According to DFT (r2SCAN), NaLi₂SiF₈ (space group P2/m, monoclinic) has a CBM effective mass of 5.10 m₀.